First-principles data

Calculations on ZrGe2SiO8 (C2, monoclinic) with GGA-PBE yield a unit-cell volume (Z = 2) of 422.8 Å³ and a volume per atom of 17.62 Å³. Calculations on Ni2Ir2Cu (P-1) with r²SCAN yield a unit-cell volume (10 atoms) of 122.7 Å³. With r²SCAN, we obtain for Pd4CuAgSn2 (P4/nmm, tetragonal) a unit-cell volume of 257.8 Å³ and a number of formula units Z of 2. With r2SCAN+U, we obtain for BaFeSi2O6 (I4/m, tetragonal) a unit-cell volume of 572.4 Å³ and a number of formula units Z of 4. With HSE, we obtain for BaSrTe2O8 (P-3m1) a unit-cell volume of 248.1 Å³ and a number of formula units Z of 1. Calculations on LaB5C (P4mm, tetragonal) with GGA-PBE yield a unit-cell volume (7 atoms) of 68.58 Å³. Calculations on Ba2AuSb (Fm-3m, cubic) with r²SCAN yield a unit-cell volume of 565.1 Å³, a number of atoms in the cell of 16 and a volume per atom of 35.32 Å³. Calculations on MnCo2Ga4 (P4/mmm, tetragonal) with r²SCAN yield a unit-cell volume (Z = 1) of 95.62 Å³. Calculations on MgCuAs (F-43m) with r²SCAN yield a unit-cell volume of 202.2 Å³, a number of formula units Z of 4 and a volume per atom of 16.85 Å³. With r²SCAN, we obtain for NiPd6Zn2 (P42/mnm) a unit-cell volume (18 atoms) of 254.3 Å³ and a volume per atom of 14.13 Å³. Calculations on K6B2AsP3 (P1, triclinic) with MACE-MPA-0 (machine-learned potential) yield a unit-cell volume of 354.8 Å³ and a number of formula units Z of 1. With r²SCAN, we obtain for Zr4Co2N (Fd-3m, cubic) a unit-cell volume of 1801 Å³ and a number of formula units Z of 16. Calculations on rhombohedral potassium iodate (R3m, rhombohedral) with r²SCAN yield a unit-cell volume (hexagonal axes) of 268.1 Å³ and a number of formula units Z of 3. With revTPSS, we obtain for Fe2(SeO3)3 (ferric selenite) (P63/m, hexagonal) a unit-cell volume (28 atoms) of 411.9 Å³. Calculations on Pt5InGa (P4/mmm, tetragonal) with GGA-PBEsol yield a unit-cell volume (Z = 1) of 113.0 Å³ and a volume per atom of 16.14 Å³. Calculations on InAl3BSb5 (R3m, rhombohedral) with r²SCAN yield a unit-cell volume (hexagonal axes) of 853.0 Å³ and a number of atoms in the cell of 30. With PET-MAD-S 1.6 (machine-learned potential), we obtain for TiMo2 (I4/mmm, tetragonal) a unit-cell volume of 95.85 Å³ and a number of formula units Z of 2. With vdW-DF2, we obtain for NbO2 (C2/m) a unit-cell volume of 348.5 Å³ and a number of atoms in the cell of 24. With PET-MAD-S 1.6 (machine-learned potential), we obtain for W10GeSi5 (Fmm2) a unit-cell volume of 920.2 Å³ and a number of atoms in the cell of 64. Calculations on LiZrIn6 (P4/mmm) with DFT-LDA yield a unit-cell volume (8 atoms) of 168.9 Å³. With r²SCAN, we obtain for CaHgO2 (P63/mmc, hexagonal) a unit-cell volume of 138.0 Å³, a number of formula units Z of 2 and a volume per atom of 17.25 Å³. With optPBE-vdW, we obtain for Ga2Te3 (digallium tritelluride) (I41md, tetragonal) a unit-cell volume of 731.7 Å³ and a number of atoms in the cell of 20. Calculations on YGeTaO6 (P-31m, trigonal) with GGA-PBEsol yield a unit-cell volume (Z = 2) of 219.0 Å³. With MACE-MPA-0 (machine-learned potential), we obtain for Ga4Al2P5Sb (Cm) a unit-cell volume of 531.2 Å³ and a number of atoms in the cell of 24. Calculations on Ag3CrGe12Te16 (R3m, rhombohedral) with r²SCAN yield a unit-cell volume (hexagonal axes) of 2583 Å³, a number of atoms in the cell of 96 and a volume per atom of 26.91 Å³. With r²SCAN, we obtain for Ba5Sb3 (P63/mcm, hexagonal) a unit-cell volume of 694.7 Å³ and a number of atoms in the cell of 16. With GGA-PBEsol, we obtain for LiSr2LaSe4 (P2/m, monoclinic) a unit-cell volume of 221.6 Å³ and a number of atoms in the cell of 8. Calculations on HfAu3 (Pmmn) with revPBE+D3 yield a unit-cell volume (Z = 2) of 139.9 Å³ and a volume per atom of 17.49 Å³. With r2SCAN+rVV10, we obtain for Hf2Rh (I4/mcm, tetragonal) a unit-cell volume of 230.0 Å³ and a number of formula units Z of 4. Calculations on Zr3TiMo2N6 (C2/m, monoclinic) with MACE-MPA-0 (machine-learned potential) yield a unit-cell volume of 275.9 Å³, a number of formula units Z of 2 and a volume per atom of 11.49 Å³. Calculations on AgHg2BSe2S2 (Pmn21) with HSE yield a unit-cell volume of 359.1 Å³ and a number of formula units Z of 2. With r2SCAN+rVV10, we obtain for LaOBr (lanthanum oxybromide) (P4/nmm, tetragonal) a unit-cell volume (Z = 2) of 127.3 Å³ and a volume per atom of 21.21 Å³.